SnV (P6/mmm) | r2SCAN | volume of the unit cell (Z = 3) 118.4 Å³
RuAgS3 (P2_1) | r²SCAN+rVV10 | unit cell volume 1334 Å³ | number of formula units Z 16 | volume per atom 16.68 Å³
R-Nb2O5 | r²SCAN+D3(BJ)-ATM | cell volume V (Z = 2) 195.4 Å³
Se2Cl (C2/m) | rev-vdW-DF2 | unit cell volume 306.7 Å³ | number of atoms in the cell 12
NaCrSe2 (R-3m) | PBEsol | cell volume (hexagonal axes, Z = 3) 242.3 Å³
MoPuEu2O6 (C2/m) | r²SCAN+U | cell volume 284.0 Å³ | number of formula units Z 2
ScU2B6C3 (P6/mmm) | r2SCAN | cell volume V (Z = 1) 126.6 Å³
MnCrAsF (P4/nmm) | r²SCAN+rVV10 | cell volume 342.7 Å³ | number of formula units Z 6 | volume per atom 14.28 Å³
Ti9S18H (P3m1) | r2SCAN | unit cell volume (28 atoms) 552.2 Å³
SnZn2GeP4 (I-4) | r2SCAN | cell volume V 339.7 Å³ | number of formula units Z 2 | volume per atom 21.23 Å³
Cu3Ni9Ge4Si2 (P-62m) | r2SCAN | unit cell volume (Z = 1) 208.1 Å³
WNb2 (P-1) | PBEsol | unit cell volume 100.5 Å³ | number of atoms in the cell 6
Sn2AgY (P4/mmm) | r2SCAN | unit-cell volume 93.92 Å³ | number of formula units Z 1 | volume per atom 23.48 Å³
K2NiF4-type Ca2SiO4 (I4/mmm) | HSE06 | conventional cell volume 148.4 Å³ | number of formula units Z 2 | volume per atom 10.60 Å³
CdLiSb2 (P4/mmm) | r2SCAN | volume of the unit cell (4 atoms) 93.84 Å³
Ru2BaSb2 (I4/mmm) | PBEsol | unit cell volume (10 atoms) 234.1 Å³
TiSi5C6 (P3m1) | r²SCAN+D3(BJ) | unit cell volume (12 atoms) 128.1 Å³ | volume per atom 10.68 Å³
Ba2TeSeO6 (Pm) | SevenNet-l3i5 (machine-learned potential) | conventional cell volume (Z = 1) 190.0 Å³
Al9Ni2Co4 (R3) | PET-OMat-S (machine-learned potential) | volume of the conventional unit cell (hexagonal axes) 617.0 Å³ | number of formula units Z 3
ZrHfN2 (P4/mmm) | PBEsol | unit cell volume 46.25 Å³ | number of formula units Z 1
In4AsSb3 (P-4m2) | PET-MAD-S 1.6 (machine-learned potential) | unit cell volume 265.8 Å³ | number of formula units Z 1 | volume per atom 33.22 Å³
TlSbSeS (R3m) | PBE | unit cell volume (hexagonal axes, Z = 3) 336.1 Å³
fcc Ar | r²SCAN+rVV10 | conventional cell volume (4 atoms) 139.4 Å³ | volume per atom 34.84 Å³
ordered Zr0.5Ti0.5O2 (P-4m2) | PBEsol | cell volume 62.14 Å³ | number of atoms in the cell 6
Al4WTi (F222) | PBE | cell volume V (Z = 4) 383.6 Å³
Al2Rb2SeS3 (Pm) | HSE06 | unit cell volume 266.4 Å³ | number of formula units Z 1 | volume per atom 33.31 Å³
YCaSi4N7 (P6_3) | r2SCAN | cell volume (26 atoms) 302.1 Å³
BiCaNa (F-43m) | MS2 | unit cell volume 419.1 Å³ | number of formula units Z 4
Ba4Sb3 (I-43d) | r²SCAN+rVV10 | volume of the unit cell (Z = 4) 1139 Å³
CsPH2 (Imm2) | r2SCAN | cell volume V 214.7 Å³ | number of formula units Z 2
Pt3LaS4 (C2/m) | r²SCAN+rVV10 | unit-cell volume 304.6 Å³ | number of formula units Z 2
BeZnSe2 (Pmc21) | r²SCAN+D3(BJ) | volume of the conventional unit cell (8 atoms) 156.1 Å³ | volume per atom 19.51 Å³